DFT results

At the MACE-MPA-0 (machine-learned potential) level, AgNaCdSiS4 (space group I-4) shows a conventional cell volume (16 atoms) of 383.7 Å³ and a volume per atom of 23.98 Å³.
At the Stillinger-Weber (force field) level, HgZn2S3 (space group Fdd2) shows a conventional cell volume (96 atoms) of 2060 Å³.
According to DFT (PBEsol), the lead tin sulfide Pb<sub>3</sub>SnS<sub>4</sub> (space group C2/m, #12) has a conventional cell volume of 400.9 Å³ and a number of atoms in the cell of 16.
At the r2SCAN meta-GGA level, the Fe-Co-Ni compound FeCo<sub>2</sub>Ni (space group P4/mmm, #123) shows a conventional cell volume (Z = 1) of 43.81 Å³.
According to r2SCAN meta-GGA, the Ca-Pd-Sn compound Ca<sub>3</sub>Pd<sub>4</sub>Sn<sub>4</sub> (space group I-43m, #217) has a conventional cell volume (22 atoms) of 532.2 Å³ and a volume per atom of 24.19 Å³.
At the r2SCAN meta-GGA level, the Nb-Ru compound NbRu<sub>5</sub> (space group Cmmm, #65) shows a conventional cell volume (Z = 2) of 171.2 Å³ and a volume per atom of 14.27 Å³.
According to DFT (PBEsol), the lead mercury fluoride Pb<sub>2</sub>HgF<sub>6</sub> (space group Immm, #71) has a conventional cell volume of 288.9 Å³ and a number of formula units Z of 2.
At the DFT (PBEsol) level, FrRb<sub>3</sub>TeSe (space group I2<sub>1</sub>2<sub>1</sub>2<sub>1</sub>, #24) shows a conventional cell volume (24 atoms) of 1156 Å³.
According to r2SCAN meta-GGA, CaFe2O4-type SrY<sub>2</sub>O<sub>4</sub> has a conventional cell volume of 409.4 Å³, a number of formula units Z of 4 and a volume per atom of 14.62 Å³.
According to r2SCAN meta-GGA, the Ag-Cu compound Ag<sub>3</sub>Cu (space group Pm-3m, #221) has a conventional cell volume (4 atoms) of 63.50 Å³.
According to r2SCAN meta-GGA, Th2Ge (space group I4/mcm) has a conventional cell volume of 335.8 Å³ and a number of atoms in the cell of 12.
At the PET-OMat-S (machine-learned potential) level, Mg2ZnBN3 (space group P63/mmc) shows a conventional cell volume (14 atoms) of 173.6 Å³.
According to DFT (PBEsol), R8 Sn (space group R-3, #148) has a conventional cell volume (hexagonal axes, 24 atoms) of 725.1 Å³.
According to r2SCAN meta-GGA, the Nb-Ag-Au compound Nb<sub>4</sub>Ag<sub>3</sub>Au<sub>5</sub> (space group I4mm, #107) has a conventional cell volume (Z = 2) of 421.2 Å³.
According to DFT (PBEsol), the Ta-V-Mo compound TaV<sub>4</sub>Mo (space group F-43m, #216) has a conventional cell volume of 342.0 Å³, a number of formula units Z of 4 and a volume per atom of 14.25 Å³.
According to r2SCAN+rVV10, CdMg<sub>4</sub>Se<sub>3</sub>Te<sub>2</sub> (space group Cm, #8) has a conventional cell volume of 581.0 Å³ and a number of formula units Z of 2.
According to DFT (PBEsol), Ga<sub>2</sub>AlN<sub>2</sub>P (space group Cm, #8) has a conventional cell volume of 162.9 Å³, a number of atoms in the cell of 12 and a volume per atom of 13.58 Å³.
According to PET-OMat-S (machine-learned potential), monoclinic Ba2AuN2 (space group C2/c) has a conventional cell volume (20 atoms) of 518.1 Å³.
According to DFT (PBEsol), AlB2-type MoB<sub>2</sub> has a conventional cell volume of 25.87 Å³ and a number of formula units Z of 1.
According to PET-OMat-S (machine-learned potential), the cadmium selenide CdSe (space group P4<sub>2</sub>/mnm, #136) has a conventional cell volume (8 atoms) of 251.7 Å³.
According to r2SCAN+rVV10, the lead oxide PbO (space group P4/nmm, #129) has a conventional cell volume (Z = 2) of 73.77 Å³ and a volume per atom of 18.44 Å³.
At the r2SCAN meta-GGA level, the potassium mercury fluoride K<sub>3</sub>Hg<sub>4</sub>F<sub>12</sub> (space group Im-3, #204) shows a conventional cell volume of 684.0 Å³ and a number of formula units Z of 2.
According to r2SCAN meta-GGA, the Mg-Ag-Au compound Mg<sub>8</sub>AgAu<sub>2</sub> (space group Immm, #71) has a conventional cell volume (Z = 2) of 431.4 Å³ and a volume per atom of 19.61 Å³.
At the PET-OMat-S (machine-learned potential) level, Mn3ZnS2Te2 (space group R3m) (remark: not the ground state) shows a conventional cell volume (hexagonal axes, 24 atoms) of 626.6 Å³ and a volume per atom of 26.11 Å³.
At the r2SCAN+rVV10 level, C<sub>10</sub>H<sub>9</sub>N<sub>3</sub> (space group P-1, #2) shows a conventional cell volume of 425.0 Å³ and a number of atoms in the cell of 44.
At the r2SCAN meta-GGA level, B2 AuZn (space group Pm-3m) shows a conventional cell volume (Z = 1) of 31.20 Å³ and a volume per atom of 15.60 Å³.
According to DFT (PBEsol), GaBP<sub>2</sub> (space group P3m1, #156) has a conventional cell volume of 62.24 Å³ and a number of atoms in the cell of 4.
At the r2SCAN meta-GGA level, β-Li<sub>3</sub>AlF<sub>6</sub> shows a conventional cell volume (Z = 12) of 1150 Å³ and a volume per atom of 9.580 Å³.
At the DFT (PBEsol) level, VNi5 (space group C2/m) shows a conventional cell volume of 127.3 Å³ and a number of formula units Z of 2.
According to DFT (PBEsol), Ga5P3As2 (space group C2) has a conventional cell volume of 421.1 Å³, a number of formula units Z of 2 and a volume per atom of 21.06 Å³.
At the r2SCAN meta-GGA level, InAl<sub>2</sub>Ga<sub>2</sub>N<sub>3</sub>As<sub>2</sub> (space group Cm, #8) shows a conventional cell volume of 317.2 Å³ and a number of formula units Z of 2.
At the r2SCAN meta-GGA level, the magnesium molybdenum oxide MgMo<sub>2</sub>O<sub>4</sub> (space group Fd-3m, #227) shows a conventional cell volume (Z = 8) of 650.2 Å³ and a volume per atom of 11.61 Å³.